First-principles data

## ErHCl (space group R-3m)
r2SCAN+rVV10 results
layer thickness between outermost nuclei: 6.02 Å
layer strain when freed: 0.0 %
layer spacing in the crystal: 8.98 Å
shortest contact between layers: 3.65 Å

## Zn3In2S6 (space group P3m1)
r2SCAN+rVV10 results
layer thickness between outermost nuclei: 15.71 Å
layer strain when freed: -0.4 %
layer spacing in the crystal: 18.16 Å
shortest contact between layers: 3.31 Å